Task: estimate the r2SCAN result for AlSbO<sub>4</sub> (Cmmm).
Answer: mean sound velocity (Debye average) 5.25 km s⁻¹, max. P-wave velocity V<sub>P</sub> over all directions 10.22 km s⁻¹, minimum sound velocity over all directions 3.45 km s⁻¹, polycrystalline acoustic impedance 48.4 MRayl and Cahill's glass limit of the phonon thermal conductivity at room temperature 1.53 W/m-K

Task: estimate the r²SCAN+rVV10 result for Ag2InGaTe2Se2 (C2).
Answer: mean sound velocity (Debye average) 1.74 km s⁻¹, max. P-wave velocity V<sub>P</sub> over all directions 3.65 km s⁻¹, minimum sound velocity over all directions 1.20 km s⁻¹, polycrystalline acoustic impedance 20.1 MRayl and Cahill's glass limit of the phonon thermal conductivity at room temperature 0.38 W/m-K

Task: estimate the r2SCAN result for AlGeO<sub>3</sub> (P-31m).
Answer: mean sound velocity (Debye average) 4.63 km s⁻¹, max. P-wave velocity V<sub>P</sub> over all directions 8.99 km s⁻¹, minimum sound velocity over all directions 3.17 km s⁻¹, polycrystalline acoustic impedance 32.4 MRayl and Cahill's glass limit of the phonon thermal conductivity at room temperature 1.36 W/m-K

Task: estimate the r²SCAN+U result for PbBiMnO<sub>4</sub> (P2<sub>1</sub>/c).
Answer: mean sound velocity (Debye average) 1.73 km s⁻¹, max. P-wave velocity V<sub>P</sub> over all directions 4.00 km s⁻¹, minimum sound velocity over all directions 0.81 km s⁻¹, polycrystalline acoustic impedance 23.9 MRayl and Cahill's glass limit of the phonon thermal conductivity at room temperature 0.52 W/m-K